| formula | symmetry | functional | result |
|---|---|---|---|
| KCuCO$_3$F | Pmc2$_1$ | DFT-r2SCAN | energy separation to the next valence band of the same spin 0.17 eV |
| UNa$_2$RbCl$_6$ | R3 | r2SCAN+U | energy separation to the next valence band of the same spin 0.00 eV |
| K$_2$FeC$_2$O$_6$ | C2/m | r2SCAN+U | energy separation to the next valence band of the same spin 1.23 eV |
| MnO$_5$P | C2/c | r2SCAN+U | energy separation to the next valence band of the same spin 0.03 eV |
| CoLiBO$_3$ | P$\bar{1}$ | r2SCAN+U | energy separation to the next valence band of the same spin 0.00 eV |
| Y$_3$CeK$_4$Te$_8$ | R$\bar{3}$m | r2SCAN+rVV10 | energy separation to the next valence band of the same spin 0.74 eV; absolute energy difference between the majority- and minority-spin VBMs 0.71 eV |
| NpMnLiO$_6$ | P4$_2$nm | DFT-r2SCAN | energy separation to the next valence band of the same spin 0.00 eV |
| PdTl$_2$LiF$_6$ | I4/mmm | DFT-r2SCAN | energy separation to the next valence band of the same spin 0.07 eV |